According to HSE06 + SOC, electrons in LaWBO6 (P2_1) has a Seebeck coefficient α for a doping density of 1e+18/cm³ at room temperature of -686 μV/K, a Seebeck coefficient α for a doping density of 1e+19/cm³ at room temperature of -488 μV/K, a Seebeck coefficient α for a doping density of 1e+20/cm³ at room temperature of -291 μV/K and a Seebeck coefficient α for a doping density of 1e+21/cm³ at room temperature of -100 μV/K. At the r2SCAN + SOC level, electrons in AgAlSnS4 (Imma) (remark: The undoped crystal's own electrons and holes change the coefficient by 10 μV/K or more up to 10¹⁸ per cm³ at 900 K, and the second set's often at heavier doping and lower temperature too. Those values hang on the gap, and on giving electrons and holes the same relaxation time. r2SCAN usually makes a gap too narrow. HSE06 gives these bands a gap of 1.41 eV) shows a Seebeck coefficient α for a doping density of 1e+18/cm³ at room temperature of -310 μV/K, a Seebeck coefficient α for a doping density of 1e+19/cm³ at room temperature of -135 μV/K and a Seebeck coefficient α for a doping density of 1e+20/cm³ at room temperature of -38 μV/K. At the HSE06 + SOC level, holes in STO (P2_1/m) shows a Seebeck coefficient α for a doping density of 1e+18/cm³ at room temperature of 702 μV/K, a Seebeck coefficient α for a doping density of 1e+19/cm³ at room temperature of 504 μV/K, a Seebeck coefficient α for a doping density of 1e+20/cm³ at room temperature of 308 μV/K and a Seebeck coefficient α for a doping density of 1e+21/cm³ at room temperature of 130 μV/K. According to r2SCAN + SOC, holes in BaZr(AsO4)2 (C2/m) has a Seebeck coefficient α for a doping density of 1e+18/cm³ at room temperature of 727 μV/K, a Seebeck coefficient α for a doping density of 1e+19/cm³ at room temperature of 528 μV/K, a Seebeck coefficient α for a doping density of 1e+20/cm³ at room temperature of 331 μV/K and a Seebeck coefficient α for a doping density of 1e+21/cm³ at room temperature of 139 μV/K. At the HSE06 + SOC level, electrons in SrTi2O5 (Cmcm) shows a Seebeck coefficient α for a doping density of 1e+18/cm³ at room temperature of -621 μV/K, a Seebeck coefficient α for a doping density of 1e+19/cm³ at room temperature of -424 μV/K, a Seebeck coefficient α for a doping density of 1e+20/cm³ at room temperature of -236 μV/K and a Seebeck coefficient α for a doping density of 1e+21/cm³ at room temperature of -77 μV/K. According to HSE06 + SOC, electrons in Al3O3(PO4) (R3m) has a Seebeck coefficient α for a doping density of 1e+18/cm³ at room temperature of -385 μV/K, a Seebeck coefficient α for a doping density of 1e+19/cm³ at room temperature of -196 μV/K and a Seebeck coefficient α for a doping density of 1e+20/cm³ at room temperature of -60 μV/K. According to r2SCAN + SOC, electrons in InB5O8(OH)2 (C2) has a Seebeck coefficient α for a doping density of 1e+18/cm³ at room temperature of -514 μV/K, a Seebeck coefficient α for a doping density of 1e+19/cm³ at room temperature of -318 μV/K, a Seebeck coefficient α for a doping density of 1e+20/cm³ at room temperature of -140 μV/K and a Seebeck coefficient α for a doping density of 1e+21/cm³ at room temperature of -30 μV/K. According to HSE06 + SOC, electrons in TlHg5Cl11 (C2/m) has a Seebeck coefficient α for a doping density of 1e+18/cm³ at room temperature of -448 μV/K, a Seebeck coefficient α for a doping density of 1e+19/cm³ at room temperature of -254 μV/K and a Seebeck coefficient α for a doping density of 1e+20/cm³ at room temperature of -91 μV/K.